Computed values

vdW-DF2 gives LaPt2Al in R-3m a cell volume (hexagonal axes) of 274.4 Å³ and a number of atoms in the cell of 12.
r2SCAN predicts that Cu9Al3Si in P-43m has a cell volume of 637.5 Å³ and a number of atoms in the cell of 52.
SevenNet-0 (machine-learned potential) predicts that BeZn3Se4 in P3m1 has a cell volume (8 atoms) of 177.2 Å³.
WC predicts that GaAl2NAs2 in P3m1 has a cell volume (6 atoms) of 112.4 Å³.
PBEsol gives RaPdCl6 in R-3m a cell volume (hexagonal axes) of 610.4 Å³ and a number of formula units Z of 3.
r2SCAN predicts that Hg4Ti2Te3S in P-3m1 has a cell volume of 1134 Å³, a number of formula units Z of 4 and a volume per atom of 28.35 Å³.
PET-OMat-S (machine-learned potential) gives AgRhPt2Al4 in P4mm a cell volume (Z = 1) of 119.2 Å³ and a volume per atom of 14.90 Å³.
HSE06 predicts that Cs2TlInF6 in Fm-3m has a cell volume (Z = 4) of 872.0 Å³ and a volume per atom of 21.80 Å³.
PET-OMat-S (machine-learned potential) predicts that Mo2RhCo in I4/mmm has a cell volume (8 atoms) of 110.9 Å³.
PBEsol+D3 predicts that AgSb2 in P-3m1 has a cell volume (Z = 1) of 71.37 Å³.
r2SCAN gives Ta2MoHg in Fm-3m a cell volume of 284.4 Å³, a number of formula units Z of 4 and a volume per atom of 17.78 Å³.
r2SCAN+rVV10 predicts that Mg3MnTe4 in P-3m1 has a cell volume of 205.4 Å³, a number of formula units Z of 1 and a volume per atom of 25.68 Å³.